Crystal  Symmetry  Case  Method  Remark  Result  measured
orthorhombic iron diphosphide (010)/tetragonal copper gallium sulfide (103) junction  -  -  r²SCAN+rVV10  -  work of separation 0.983 J/m²; shortest distance across 2.20 Å; interface dipole -0.143 eV  -
TaMnCoAl  F-43m  at 600 K  DFT (r2SCAN)  -  lattice thermal conductivity 13 W/(m K); isotopically pure lattice thermal conductivity 13 W/(m K); lattice thermal conductivity in 100 nm grains 7.2 W/(m K); lattice thermal diffusivity 4.0 mm²/s; isochoric heat capacity 3.13 MJ/(m³ K); heat capacity weighted anharmonic linewidth percent of frequency 0.95  -
triclinic C20H18CdN8O10  P-1, triclinic  -  r²SCAN+rVV10  -  field gradient Vzz (Cd) 4.02 ×10²¹ V/m²; field gradient's asymmetry (Cd) 0.53  -
monoclinic BeCl4InK  P2_1/m, monoclinic  -  r²SCAN+rVV10  -  energy above hull 0.0 meV/atom; cohesive energy 3.53 eV/atom; density 2.84 g/cm³  -
beta-indium(II) selenide  -  Se 3d photoelectron line, reference: 2H-NbSe2, in space group 194  DFT (r2SCAN)  -  binding energy from the valence band top 53.80 eV; binding energy shift 0.70 eV; initial state part of the shift 0.19 eV; screening part of the shift 0.52 eV  -
cubic hafnium oxide (111) (distorted by relaxation)/δ-NbN(100) junction  -  -  r²SCAN+rVV10  this method missed its lab check  electronic permittivity of the film along the normal 4.85  -
tetragonal In5MgSn4  P4/mmm, tetragonal  -  DFT (r2SCAN)  -  computed band gap 0.00 eV  -
Sr2InGaN  P21/m  -  r²SCAN+rVV10  -  mean Bader charge (Sr) 1.40 e; mean Bader charge (In) -0.94 e; mean Bader charge (Ga) -0.05 e; mean Bader charge (N) -1.80 e  -
Rb2ThBr5Cl  I4mm  -  r²SCAN+rVV10  -  hole mass (in the ab plane) 1.7 m_e; hole mass (along c) 2.1 m_e  -
orthorhombic MnNiO9P2Zn  Pnma, orthorhombic  -  r²SCAN+U  -  magnetisation 0.073 T  -
B2 nickel monoaluminide  Pm-3m, cubic  -  MS2  -  bulk modulus 177 GPa  bulk modulus 166 GPa
Tl3Cr2Cl7  I4/mmm  -  r²SCAN+U+rVV10  -  plasma frequency 1.67 eV; rms Fermi velocity 4.13 ×10⁵ m/s; resistivity times mean free path 90.8 ×10⁻¹⁶ Ω m²; lowest plasma frequency 0.06 eV; highest plasma frequency 2.05 eV; resistivity times mean free path along best axis 60.7 ×10⁻¹⁶ Ω m²  -
orthorhombic H6Li3Rh  Pnma, orthorhombic  -  hybrid DFT (HSE06)  -  electronic permittivity 3.86; refractive index 1.97; birefringence 0.092; reflectance below the gap 0.106; electronic polarisability 9.84 Å³ per formula unit  -
monoclinic Sc8SiTe3  Pm, monoclinic  -  DFT (r2SCAN)  metallic, and in good metals electrons carry most of the heat  bulk over shear modulus 1.54; longitudinal sound speed 5.46 km/s; transverse sound speed 3.22 km/s; mean sound speed 3.57 km/s; Debye temperature 373 K; minimum lattice thermal conductivity 0.82 W/(m K)  -
orthorhombic ClGaPo  Pnnm, orthorhombic  -  r²SCAN+rVV10  -  mean electron mass 0.23 m_e  -
monoclinic S3Se2Sn3Te  Cm, monoclinic  nanosheet, 1-layer slab  rVV10  -  cleavage energy 0.37 J/m2  -
(001)-oriented stannite-type CZSiS surface  -  -  DFT (r2SCAN)  -  surface ionization energy 4.91 eV  -
trigonal BaPd2Ra7Te2  P-3m1, trigonal  -  r²SCAN with the coupling to phonons  -  Sommerfeld coefficient γ in r2SCAN 13.31 mJ/(mol K²)  -
trigonal silver hexafluorotitanate  P-31m, trigonal  -  DFT (r2SCAN)  -  volume 14.4 Å³/atom  -
(001)-oriented orthorhombic SbSc2Se surface  Pmmn, orthorhombic  outermost layer Se, subsurface 2 Sc  DFT (r2SCAN)  -  surface energy 0.75 J/m2  -
tetragonal FeMnNi14  P4/mmm, tetragonal  -  DFT (r2SCAN)  -  field gradient Vzz (Mn) -0.42 ×10²¹ V/m²; field gradient's asymmetry (Mn) 0.00; quadrupole coupling size (Mn) 3.35 MHz; highest NQR line (Mn) 1.00 MHz; field gradient Vzz (Fe) -1.05 ×10²¹ V/m²; field gradient's asymmetry (Fe) 0.00  -
Y5S7  C2/m  (001) surface, ending in S over Y  DFT (r2SCAN)  -  mean surface energy 0.65 J/m²; mean tensile surface stress averaged over directions -0.7 N/m  -
monoclinic AgBr8KSc2  P2/m, monoclinic  -  r²SCAN+rVV10  -  mean electron mass 2.30 m_e  -
TiV2S6  C2/m  -  r²SCAN+SOC  -  spin magnetisation 0.14 T  -